DFT results

W2MoN3 in #189 by PET-MAD-S 1.6 (machine-learned potential) => unit cell volume (6 atoms) 60.62 Å³
Y3InO6 in #148 by HSEsol => unit cell volume (hexagonal axes) 844.2 Å³, number of formula units Z 6
FeCo2Ni in P4/mmm by EAM (force field) => unit cell volume 44.81 Å³, number of atoms in the cell 4
Ca4SnSe5 in #79 by r2SCAN meta-GGA => unit cell volume (20 atoms) 532.4 Å³
CuPbAs in #131 by GGA-PBEsol => unit cell volume 154.7 Å³, number of atoms in the cell 6
palladium(II) selenide in #194 by SevenNet-l3i5 (machine-learned potential) => unit cell volume (Z = 2) 75.87 Å³, volume per atom 18.97 Å³
FeCoSi in #156 by PET-OMat-S (machine-learned potential) => unit cell volume 65.66 Å³, number of formula units Z 2
MgCoCl4·8H2O in #2 by r2SCAN+U+rVV10 => unit cell volume 306.0 Å³, number of formula units Z 1
YCu3Ge in #99 by HSE06 hybrid DFT => unit cell volume (Z = 1) 83.66 Å³
Sc6SbAs2Te3 in #12 by r2SCAN meta-GGA => unit cell volume 572.2 Å³, number of formula units Z 2
RhGa6 in #15 by r2SCAN meta-GGA => unit cell volume (Z = 4) 469.0 Å³
C2H4K2N8O2 in P21/c by r2SCAN+rVV10 => unit cell volume (Z = 2) 409.3 Å³
Na2C2PN in #25 by GGA-PBEsol => unit cell volume (Z = 1) 115.2 Å³, volume per atom 19.20 Å³
Si6H12N3OP in #160 by r2SCAN+D3(BJ) => unit cell volume (hexagonal axes) 845.2 Å³, number of formula units Z 3, volume per atom 12.25 Å³
CsInTe3 in #14 by PET-OMat-S+D3(BJ) (machine-learned potential) => unit cell volume (Z = 4) 812.7 Å³
RbMn3O6 in #12 by r2SCAN meta-GGA => unit cell volume (Z = 4) 487.6 Å³